DFT results

| crystal | space group | system | functional | result |
|---|---|---|---|---|
| tetragonal Al4Cu3Co | No. 123 | - | r2SCAN meta-GGA | calculated band gap E_g 0.00 eV |
| orthorhombic Au4CaSi | No. 63 | - | r2SCAN meta-GGA | average Bader volume of Ca 13.0 Å3; average Bader volume of Au 22.3 Å3; average Bader volume of Si 12.6 Å3 |
| tetragonal IrNiSrAs2 | No. 119 | - | r2SCAN meta-GGA | spectral width of the hyperbolic regime 0.00 eV; average interband ε₂ between 800 and 2500 nm 23 |
| tetragonal BiSn8 | No. 139 | - | r2SCAN meta-GGA | ε_2^inter(0.5 eV) 131; ε_2^inter(0.75 eV) 47; ε_2^inter(1 eV) 33; ε_2^inter(1.25 eV) 28; ε_2^inter(1.5 eV) 33; ε_2^inter(2 eV) 20 |
| hexagonal BiK3 | No. 185 | - | r2SCAN meta-GGA | r2SCAN band gap without spin-orbit coupling 0.48 eV |
| La2WO6 | P212121 | at 300 K | r2SCAN meta-GGA | frequency at 50% cumulative lattice thermal conductivity 41 cm^-1; frequency at 90% cumulative lattice thermal conductivity 102 cm^-1 |
| ScCo2Si2 | I4/mmm | - | r2SCAN meta-GGA | bulk modulus K 172 GPa |
| tetragonal WUK2O6 | No. 139 | - | r2SCAN+U | conduction-band effective mass 2.60 mₑ |